First-principles data

1. Ca3CuAl3Ge2 [P-62m]: r²SCAN elastic stiffness C11 123 GPa, elastic stiffness C12 34.5 GPa, elastic stiffness C13 33.1 GPa, elastic stiffness C33 140 GPa, elastic stiffness C44 66.5 GPa
2. orthorhombic Pt₄RhLa [Cmmm, No. 65]: r²SCAN elastic stiffness C44 80.1 GPa, elastic stiffness C55 73.5 GPa, elastic stiffness C66 71.8 GPa
3. C11H11N3O4 [P-1]: r2SCAN+rVV10 elastic stiffness C45 0.5 GPa, elastic stiffness C46 0.8 GPa, elastic stiffness C56 -0.7 GPa
4. Fe5Sb(PO4)6 [P1]: r2SCAN+U elastic stiffness C24 -13.5 GPa, elastic stiffness C25 -2.9 GPa, elastic stiffness C26 -21.3 GPa, elastic stiffness C34 -14.2 GPa, elastic stiffness C35 -22.4 GPa, elastic stiffness C36 -5.6 GPa
5. monoclinic SnAl₂V₆ [C2/m, No. 12]: r²SCAN elastic stiffness C44 87.0 GPa, elastic stiffness C55 61.9 GPa, elastic stiffness C66 97.9 GPa, elastic stiffness C15 6.7 GPa, elastic stiffness C25 -1.0 GPa, elastic stiffness C35 8.2 GPa
6. orthorhombic PbBrCl [Pnma, No. 62]: r2SCAN+rVV10 elastic stiffness C11 55.3 GPa, elastic stiffness C12 30.9 GPa, elastic stiffness C13 22.1 GPa, elastic stiffness C22 49.9 GPa, elastic stiffness C23 26.2 GPa, elastic stiffness C33 56.5 GPa
7. orthorhombic PtRuMoW [Pmmm, No. 47]: r²SCAN elastic stiffness C44 208 GPa, elastic stiffness C55 217 GPa, elastic stiffness C66 270 GPa
8. monoclinic Ti₁₃Mg₅O₃₀ [Cm, No. 8]: r2SCAN+U elastic stiffness C46 2.4 GPa
9. MnTeS4 [P2/m]: r2SCAN+rVV10 elastic stiffness C11 122 GPa, elastic stiffness C12 25.1 GPa, elastic stiffness C13 16.8 GPa, elastic stiffness C22 128 GPa, elastic stiffness C23 13.1 GPa, elastic stiffness C33 29.4 GPa
10. SrCaAg [Cmcm]: r²SCAN elastic stiffness C11 45.7 GPa, elastic stiffness C12 18.7 GPa, elastic stiffness C13 10.3 GPa, elastic stiffness C22 35.5 GPa, elastic stiffness C23 19.2 GPa, elastic stiffness C33 39.9 GPa
11. monoclinic PtNi₆Cr₂ [C2/m, No. 12]: r²SCAN elastic stiffness C44 138 GPa, elastic stiffness C55 87.0 GPa, elastic stiffness C66 134 GPa, elastic stiffness C15 36.8 GPa, elastic stiffness C25 2.3 GPa, elastic stiffness C35 -39.1 GPa
12. WMn3B4 [Pm]: r²SCAN elastic stiffness C11 486 GPa, elastic stiffness C12 132 GPa, elastic stiffness C13 146 GPa, elastic stiffness C22 551 GPa, elastic stiffness C23 144 GPa, elastic stiffness C33 427 GPa
13. tetragonal GaAu₂Sc₂ [P4/mbm, No. 127]: r²SCAN elastic stiffness C11 138 GPa, elastic stiffness C12 92.4 GPa, elastic stiffness C13 92.8 GPa, elastic stiffness C33 126 GPa, elastic stiffness C44 57.2 GPa, elastic stiffness C66 45.9 GPa
14. monoclinic GaAgGe₂O₆ [C2/c, No. 15]: r²SCAN elastic stiffness C11 71.1 GPa, elastic stiffness C12 33.5 GPa, elastic stiffness C13 40.4 GPa, elastic stiffness C22 82.7 GPa, elastic stiffness C23 80.2 GPa, elastic stiffness C33 151 GPa
15. monoclinic ZrAg₂BaF₈ [P2/m, No. 10]: r²SCAN elastic stiffness C44 9.5 GPa, elastic stiffness C55 12.8 GPa, elastic stiffness C66 13.2 GPa, elastic stiffness C15 -7.9 GPa, elastic stiffness C25 -7.1 GPa, elastic stiffness C35 -13.0 GPa
16. MgCu2Au8 [C2/m]: r²SCAN elastic stiffness C11 183 GPa, elastic stiffness C12 133 GPa, elastic stiffness C13 107 GPa, elastic stiffness C22 179 GPa, elastic stiffness C23 124 GPa, elastic stiffness C33 197 GPa